Computed values

Formula  Space group  Theory  Result
GdBr2Cl  C2/m  r²SCAN+rVV10  unit cell volume 548.0 Å³; number of atoms in the cell 16; volume per atom 34.25 Å³
AgTl$_{2}$GaF$_{6}$  P$\bar{3}$m1  DFT-r2SCAN  unit cell volume (10 atoms) 183.3 Å³; volume per atom 18.33 Å³
ScGaAl$_{2}$O$_{6}$  R3  MACE-MPA-0 (machine-learned potential)  unit cell volume (hexagonal axes) 291.4 Å³; number of formula units Z 3
Pd$_{4}$Au$_{2}$Al  P1  DFT-r2SCAN  unit cell volume 216.9 Å³; number of formula units Z 2
In$_{5}$GaP$_{2}$Bi$_{4}$  C2  r²SCAN+SOC  unit cell volume 785.2 Å³; number of formula units Z 2
CuMnCr$_{2}$O$_{6}$  P1  r²SCAN+U  unit cell volume (10 atoms) 96.80 Å³
ZrO$_{2}$  C2/m  DFT-PBEsol  unit cell volume 352.1 Å³; number of atoms in the cell 24
GaSi$_{3}$C$_{3}$N  Pmm2  DFT-r2SCAN  unit cell volume (Z = 1) 84.08 Å³